Computed values

When hexagonal AlBNP (P6̄m2) is calculated with PBE+D3, the unit cell volume (Z = 1) is 59.25 Å³ and the volume per atom is 14.81 Å³.
We ran rVV10 on C16H8N2 (P-1) and found that its cell volume V (Z = 1) is 263.1 Å³ and its volume per atom is 10.12 Å³.
When TiPt2Al2 (Pmmn) is calculated with DFT (r2SCAN), the cell volume V is 166.2 Å³ and the number of formula units Z is 2.
We ran DFT (r2SCAN) on rhombohedral YCuZnAl (R3m) and found that its unit cell volume (hexagonal axes, 12 atoms) is 223.5 Å³.
We ran DFT (r2SCAN) on orthorhombic Cd₃HgTe₄ (Amm2) and found that its unit cell volume is 565.3 Å³, its number of formula units Z is 2 and its volume per atom is 35.33 Å³.
When CoNiCuAl2 (P3m1) is calculated with EAM (force field), the cell volume (5 atoms) is 74.50 Å³ and the volume per atom is 14.90 Å³.
We ran DFT (LDA) on zinc blende SnGe and found that its volume of the conventional unit cell is 218.0 Å³ and its number of formula units Z is 4.
When hexagonal CoAgCu₂ (P6/mmm) is calculated with MACE-MPA-0 (machine-learned potential), the conventional cell volume is 199.5 Å³ and the number of formula units Z is 3.
We ran DFT (r2SCAN) on tetragonal La₂IrPt₃Si₄ (P4̄m2) and found that its cell volume V (10 atoms) is 180.1 Å³ and its volume per atom is 18.01 Å³.
We ran MACE-MPA-0 (machine-learned potential) on tetragonal AgInS₂ (silver indium sulfide) (I4/mcm) and found that its unit-cell volume is 342.8 Å³, its number of formula units Z is 4 and its volume per atom is 21.42 Å³.
We ran DFT (PBEsol) on tetragonal HfNbC₂ (P4/mmm) and found that its volume of the unit cell is 46.22 Å³, its number of atoms in the cell is 4 and its volume per atom is 11.55 Å³.
We ran DFT (PBEsol) on monoclinic Zr₄Mo₃WSi₄ (C2/m) and found that its cell volume V is 403.2 Å³ and its number of formula units Z is 2.
When hexagonal IrCuZn₄Si₂ (P6̄m2) is calculated with DFT (r2SCAN), the unit cell volume (Z = 1) is 114.6 Å³.
We ran MS2 on hexagonal Ti₅Si₃ (pentatitanium trisilicide) (P6₃/mcm) and found that its unit cell volume (16 atoms) is 244.3 Å³.
When Ga3AlO6 (P2/m) is calculated with DFT (r2SCAN), the unit cell volume is 406.8 Å³ and the number of atoms in the cell is 40.
We ran GFN1-xTB (tight binding) on cubic Pd (palladium) (Fm3̄m) and found that its cell volume V (4 atoms) is 63.32 Å³ and its volume per atom is 15.83 Å³.
When monoclinic SnNb₂O₆ (tin niobate) (C2/c) is calculated with DFT (r2SCAN), the conventional cell volume (Z = 4) is 469.1 Å³.
When SrMg3SiN4 (I41/a) is calculated with rev-vdW-DF2, the volume of the conventional unit cell is 1814 Å³ and the number of formula units Z is 16.
We ran DFT (r2SCAN) on α-tungsten diphosphide and found that its cell volume V (Z = 4) is 176.4 Å³.
When orthorhombic Tm₂BeB₃C₂ (Pmc2₁) is calculated with DFT (r2SCAN), the unit cell volume (Z = 2) is 170.4 Å³.
When hexagonal MoTaS₄ (P6̄m2) is calculated with PBE+D3(BJ), the unit-cell volume is 108.2 Å³ and the number of formula units Z is 1.
When cubic Rb₂VMnF₆ (Fm3̄m) is calculated with DFT (PBEsol), the unit cell volume is 580.4 Å³ and the number of formula units Z is 4.
When monoclinic Zn₃AlGaO₆ (Pm) is calculated with DFT (PBE), the conventional cell volume is 247.1 Å³ and the number of formula units Z is 2.
We ran DFT (PBEsol) on tetragonal BaZnAsF (P4/nmm) and found that its volume of the unit cell is 165.5 Å³ and its number of formula units Z is 2.